Computed values

Compound	Symmetry	System	Functional	Remark	Result
delta-UO3	-	oxygen monovacancy (V_O)	r2SCAN with HSE06 band edges	further charges may be stable; The perfect crystal gains by a distortion that a defect or a carrier set off in another calculation, so it is probably unstable at 0 K, and these numbers are for the undistorted form	E_ZPL (hole capture, initial charge +1) 1.89 eV; lattice reorganization energy λ (h⁺ capture, initial q = +1) 0.57 eV; average phonon energy for hole capture in charge state +1 151 meV; classical NMP hole-capture barrier (initial charge state +1) 0.78 eV; free-to-bound emission peak (radiative hole capture, initial q = +1) 1.32 eV; free-to-bound emission linewidth at room temperature (hole capture in charge state +1) 0.69 eV
HfMoGa2	Pnma	-	DFT (r2SCAN)	-	average partial charge on hafnium by Bader partitioning 1.44 e; average partial charge on molybdenum by Bader partitioning -0.16 e; average partial charge on gallium by Bader partitioning -0.64 e
BaZnF6	R-3m	-	r2SCAN with spin–orbit coupling	-	Zn orbital moment for magnetization along the c axis 0.022 Bohr magnetons; orbital moment μL of Zn for spins parallel to the a axis 0.025 Bohr magnetons
YScO3/SrSnO3 heterojunction grown on YScO3(001)	-	-	a dielectric-dependent hybrid with spin–orbit coupling	-	valence-band edge of YScO3 above that of SrSnO3 0.912 eV; computed bandgap of YScO3 6.718 eV; computed bandgap of SrSnO3 4.598 eV
Zr2As	I4/mmm	-	DFT (r2SCAN)	-	unscreened intraband plasma energy 3.93 eV; smallest eigenvalue of the unscreened plasma frequency tensor 2.83 eV; energy of the lowest-lying plasmon 18.34 eV; Q_LSP (−ε′/ε″) at 633 nm 0.24; percentage of solar radiation absorbed by an opaque slab 41 %; T_vis of a 10 nm film 27 %
Pd8Al2Si	C2/m	-	DFT (r2SCAN)	-	C_abs/V of a small sphere in water (400–700 nm) 19 μm²/μm³; C_abs/V of a small sphere in water (700–1350 nm) 5.5 μm²/μm³
Ba3MoO6	C2/m	under biaxial strain of -0.75% in the (001) plane	SevenNet-l3i5 (machine-learned potential)	-	average volume per atom 17.6 Å3/atom
RePt3	I4/mmm	-	DFT (r2SCAN)	-	E_f -0.04 eV/atom